Simulation summary

When Mg₄O₉V₂ [Ibam] is calculated with r2SCAN+U, the magnetic moment is 0.00 μB per formula unit.
When CoF₆MgNa₂ [R3] is calculated with rVV10+U (remark: another spin order may be lower), the magnetic moment is 3.0 μB per formula unit.
We ran GGA-PBEsol on CrPd₆Rh [P4/mmm] (remark: not the ground state; doubtful) and found that its total spin moment is 1.40 μB per formula unit.
When HFeOSe [Pm] is calculated with r²SCAN, the total magnetic moment is 0.26 μB per formula unit.
We ran r²SCAN on Ce7Pt3 [P63mc] and found that its net moment is 0.00 μB/formula unit.
When Fe₅Mn₂Pt [Amm2] is calculated with GGA-PBEsol (remark: another spin order may be lower), the total magnetic moment is 15.63 μB per formula unit.
When Ag₅Al₂CuNi₂ [Pm] is calculated with GGA-PBEsol (remark: another spin order may be lower), the total magnetic moment is 0.58 μB per formula unit.
We ran vdW-DF-cx on Ca₂LaN₂Na₅ [P3̄m1] and found that its total spin moment is 0.00 μB/formula unit.